Calculations on AlSiO3 in P-31m with Boltzmann equation in r²SCAN yield an off-diagonal fraction κ_OD/κ_L at room temperature (BTE, r2SCAN) of 1.00 %, a κ_L,max/κ_L,min at room temperature (r2SCAN, BTE) of 1.50, a minimum over directions of the lattice thermal conductivity κ_l at room temperature from r2SCAN Boltzmann transport of 45.59 W m-1 K-1, a mean phonon Γ/ω at room temperature (r2SCAN BTE) of 0.50 %, an average κ_L at room temperature (BTE, r2SCAN) of 60.87 W m-1 K-1 and an average lattice thermal conductivity at room temperature for a grain size of 20 nm (r2SCAN) of 12.7 W m-1 K-1.
With Boltzmann equation in r²SCAN, we obtain for MgZnS2 (magnesium zinc sulfide) in P-4m2, no. 115 an off-diagonal fraction κ_OD/κ_L at room temperature (BTE, r2SCAN) of 0.53 %, a κ_L,max/κ_L,min at room temperature (r2SCAN, BTE) of 1.26, a minimum over directions of the lattice thermal conductivity κ_l at room temperature from r2SCAN Boltzmann transport of 15.03 W m-1 K-1, a mean phonon Γ/ω at room temperature (r2SCAN BTE) of 0.96 % and an orientationally averaged κ_lat at room temperature from r2SCAN of 17.6 W m-1 K-1.
Calculations on calcium metagermanate in I4_1/a, no. 88 with Boltzmann equation in r²SCAN yield an off-diagonal fraction κ_OD/κ_L at room temperature (BTE, r2SCAN) of 17.41 % and a mean phonon Γ/ω at room temperature (r2SCAN BTE) of 1.42 %.
Calculations on In2Te2Se in Cc, no. 9 with Boltzmann equation in r²SCAN+rVV10 yield an off-diagonal fraction κ_OD/κ_L at room temperature (BTE, r2SCAN) of 3.94 %, a κ_L,max/κ_L,min at room temperature (r2SCAN, BTE) of 1.67, a minimum over directions of the lattice thermal conductivity κ_l at room temperature from r2SCAN Boltzmann transport of 1.33 W m-1 K-1, a mean phonon Γ/ω at room temperature (r2SCAN BTE) of 1.85 % and an average κ_L at room temperature (BTE, r2SCAN) of 1.78 W m-1 K-1.